According to r2SCAN, for the best-conducting or the mean polarisation, intermetallic PaMg2Rh3 [Cmmm] (remark: above a zero of ε1 at 0.65 eV that is too damped to count) has an Epl of the lowest plasmon mode (best-conducting or average polarization) of 12.59 eV.
At the DFT-r2SCAN level, a small electron polaron in Ag2BeGeS4 [I-4] (remark: no self-trapped carrier was found) shows an energy gain of the trapped state over the delocalized state of 0.00 eV.
According to DFT-HSE06, Ga2NAs [Pm] has a DOS within ~0.4 eV of EF of 0.058 states/eV per atom.
At the r2SCAN+rVV10 level, glassy 65.5HfO2·14.5Y2O3·6.7Al2O3·13.3TiO2 (remark: a learned potential made the glass) shows a density ρ of 7.30 g/cm^3.
According to LAK, intermetallic Ti4VIr3 [I4/mmm] (remark: doubtful: it includes the strain energy of another functional's geometry) has a ΔHf of -0.87 eV per atom.
According to DFT-r2SCAN, intermetallic MnAl [Pm-3m] (biaxial ε∥ = +0.8%, (001) plane) has a net magnetization of 1.60 Bohr magnetons per atom.
According to DFT-r2SCAN, intermetallic NdNi5Sn [P63/mmc] has an electronic density of states at the Fermi level N(EF) of 0.67 per eV per atom.
According to DFT-r2SCAN, Ce2O(AsO4)2 [Cmce] has an effective mass of holes in the b direction of 4.2 mₑ, a hole effective mass along a of 8.6 mₑ and a hole mass parallel to the c-axis of 17 mₑ.